DFT results

KGdSe4 (space group P4/nbm, #125) was studied in r2SCAN+rVV10, where its distance to the convex hull equals 0.0 meV per atom, its cohesive energy of the solid equals 4.03 eV atom⁻¹ and its volumetric mass density equals 5.30 g/cm^3.

C2H18N8O8P2 (space group P-1) was studied in r2SCAN+rVV10, where its distance to the convex hull equals 96 meV per atom, its cohesive energy of the solid equals 4.14 eV atom⁻¹ and its volumetric mass density equals 1.78 g/cm^3.

Na2LiCdF6 (space group P21/c, #14) was studied in r²SCAN, where its distance to the convex hull equals 50 meV per atom, its cohesive energy of the solid equals 3.53 eV atom⁻¹ and its volumetric mass density equals 3.82 g/cm^3.

EuFe2Cl8 (space group P2/c, #13) was studied in r2SCAN+U+rVV10, where its distance to the convex hull equals 64 meV per atom and its volumetric mass density equals 3.09 g/cm^3.

RbPbFeBr5 (space group C2/c, #15) was studied in r2SCAN+U+rVV10, where its distance to the convex hull equals 74 meV per atom, its volumetric mass density equals 4.30 g/cm^3 and its formation enthalpy with spin-orbit coupling equals -1.124 eV atom⁻¹.

Within r²SCAN, MgSeO4 (space group I-4, #82) is found to have a distance to the convex hull of 74 meV per atom, a cohesive energy of the solid of 4.09 eV atom⁻¹ and a volumetric mass density of 2.50 g/cm^3.

In experiments on SiTe2 (CdI2 type, P-3m1), the density is 4.39 g/cm³ (pycnometry). SiTe2 (space group P21/c, #14) was studied in r2SCAN+rVV10, where its distance to the convex hull equals 7 meV per atom, its cohesive energy of the solid equals 3.35 eV atom⁻¹, its volumetric mass density equals 4.66 g/cm^3 and its formation enthalpy with spin-orbit coupling equals -0.068 eV atom⁻¹.

Within r2SCAN+rVV10, CrAsS4 (space group C2/m, #12) is found to have a distance to the convex hull of 67 meV per atom, a cohesive energy of the solid of 3.63 eV atom⁻¹ and a volumetric mass density of 3.66 g/cm^3.

MgFeO(PO4) (space group Cc, #9) was studied in r2SCAN+U, where its distance to the convex hull equals 67 meV per atom and its volumetric mass density equals 3.60 g/cm^3.

When Al4SiO8 (2:1 mullite, Pbam) is measured, the density is 3.125 g/cm³ (298 K, X-ray diffraction). Within r²SCAN, Al4SiO8 (space group C2/m) is found to have a distance to the convex hull of 61 meV per atom, a cohesive energy of the solid of 6.40 eV atom⁻¹ and a volumetric mass density of 3.55 g/cm^3.

Within r2SCAN+rVV10, C16H16N2O5Zn (space group P-1, #2) is found to have a distance to the convex hull of 173 meV per atom, a cohesive energy of the solid of 4.98 eV atom⁻¹ and a volumetric mass density of 1.66 g/cm^3.

When Ba2TiO4 (P21/c) is measured, the density is 5.3 g/cm³ (pycnometric). Ba2TiO4 (space group I4/mmm, #139) was studied in r²SCAN, where its distance to the convex hull equals 15 meV per atom, its cohesive energy of the solid equals 6.15 eV atom⁻¹ and its volumetric mass density equals 5.99 g/cm^3.

Na4NpO5 (space group I4/m, #87) was studied in r2SCAN+U, where its distance to the convex hull equals 0.0 meV per atom and its volumetric mass density equals 5.28 g/cm^3.

Ba6Lu2W3O18 (space group R-3m, #166) was studied in r²SCAN, where its distance to the convex hull equals 0.0 meV per atom, its cohesive energy of the solid equals 6.45 eV atom⁻¹, its volumetric mass density equals 7.91 g/cm^3 and its formation enthalpy with spin-orbit coupling equals -3.133 eV atom⁻¹.

Within r2SCAN+rVV10, C12H10Mn2N4O10 (space group P21/c, #14) is found to have a distance to the convex hull of 176 meV per atom, a cohesive energy of the solid of 5.17 eV atom⁻¹ and a volumetric mass density of 2.10 g/cm^3.

RbCdSbBr6 (space group P312, #149) was studied in r2SCAN+rVV10, where its distance to the convex hull equals 44 meV per atom, its cohesive energy of the solid equals 2.61 eV atom⁻¹, its volumetric mass density equals 4.05 g/cm^3 and its formation enthalpy with spin-orbit coupling equals -1.065 eV atom⁻¹.

Within r²SCAN, KBi2SbO6 (space group R3, #146) is found to have a distance to the convex hull of 80 meV per atom, a cohesive energy of the solid of 3.96 eV atom⁻¹, a volumetric mass density of 7.12 g/cm^3 and a formation enthalpy with spin-orbit coupling of -1.354 eV atom⁻¹.

Ba2Ag2ZnO2Se2 (space group Cmce, #64) was studied in r²SCAN, where its distance to the convex hull equals 21 meV per atom, its cohesive energy of the solid equals 4.06 eV atom⁻¹ and its volumetric mass density equals 6.68 g/cm^3.

La3CoO6 (space group Cmc21, #36) was studied in r2SCAN+U, where its distance to the convex hull equals 9 meV per atom and its volumetric mass density equals 6.00 g/cm^3.

Within r2SCAN+rVV10, Mg2BeBr6 (space group C2/c, #15) is found to have a distance to the convex hull of 86 meV per atom, a cohesive energy of the solid of 3.26 eV atom⁻¹ and a volumetric mass density of 3.36 g/cm^3.

CuZn3InS5 (space group P1, #1) was studied in r²SCAN, where its distance to the convex hull equals 11 meV per atom, its cohesive energy of the solid equals 3.38 eV atom⁻¹ and its volumetric mass density equals 4.39 g/cm^3.

Na5SbS4Br2 (space group Amm2, #38) was studied in r2SCAN+rVV10, where its distance to the convex hull equals 37 meV per atom, its cohesive energy of the solid equals 3.17 eV atom⁻¹, its volumetric mass density equals 2.73 g/cm^3 and its formation enthalpy with spin-orbit coupling equals -1.189 eV atom⁻¹.

Ca(HSeO3)2·H2O (space group P-1, #2) was studied in r²SCAN, where its distance to the convex hull equals 0.0 meV per atom, its cohesive energy of the solid equals 3.95 eV atom⁻¹ and its volumetric mass density equals 3.18 g/cm^3.

BaSr2ZnO4 (space group Cmcm) was studied in r²SCAN, where its distance to the convex hull equals 23 meV per atom, its cohesive energy of the solid equals 4.90 eV atom⁻¹ and its volumetric mass density equals 5.48 g/cm^3.

Within r2SCAN+rVV10, CsTlHgCl6 (space group P312) is found to have a distance to the convex hull of 48 meV per atom, a cohesive energy of the solid of 2.53 eV atom⁻¹, a volumetric mass density of 4.04 g/cm^3 and a formation enthalpy with spin-orbit coupling of -1.212 eV atom⁻¹.

FrAmCl3 (space group I4/mcm) was studied in r2SCAN+rVV10, where its distance to the convex hull equals 13 meV per atom, its volumetric mass density equals 5.48 g/cm^3 and its formation enthalpy with spin-orbit coupling equals -2.400 eV atom⁻¹.

W2(HPO4)3(PO4) (space group P1, #1) was studied in r2SCAN+U, where its distance to the convex hull equals 23 meV per atom and its volumetric mass density equals 4.35 g/cm^3.

Within r²SCAN, Rb3GdF6 (space group C2, #5) is found to have a distance to the convex hull of 30 meV per atom, a cohesive energy of the solid of 4.66 eV atom⁻¹ and a volumetric mass density of 4.09 g/cm^3.

K2BaSn2S4 (space group C2/m, #12) was studied in r2SCAN+rVV10, where its distance to the convex hull equals 81 meV per atom, its cohesive energy of the solid equals 3.82 eV atom⁻¹, its volumetric mass density equals 3.64 g/cm^3 and its formation enthalpy with spin-orbit coupling equals -1.227 eV atom⁻¹.

Cs2ThI5Cl (space group I4mm, #107) was studied in r2SCAN+rVV10, where its distance to the convex hull equals 13 meV per atom, its cohesive energy of the solid equals 3.61 eV atom⁻¹, its volumetric mass density equals 4.74 g/cm^3 and its formation enthalpy with spin-orbit coupling equals -1.771 eV atom⁻¹.

Within r2SCAN+rVV10, C20H40CuN6O8 (space group P-1) is found to have a distance to the convex hull of 113 meV per atom, a cohesive energy of the solid of 4.42 eV atom⁻¹ and a volumetric mass density of 1.53 g/cm^3.

Pb4MnS5 (space group I4, #79) was studied in r2SCAN+rVV10, where its distance to the convex hull equals 38 meV per atom, its cohesive energy of the solid equals 3.84 eV atom⁻¹, its volumetric mass density equals 7.05 g/cm^3 and its formation enthalpy with spin-orbit coupling equals -0.627 eV atom⁻¹.